{"formula": "Ti3B4", "sg": "Immm", "case": "(001) surface", "xc": "RPBE", "remark": "on (001), next to B and Ti", "barrier to splitting adsorbed N2 in RPBE [eV]": 0.26, "energy of N2's fragments side by side in RPBE [eV]": -4.46}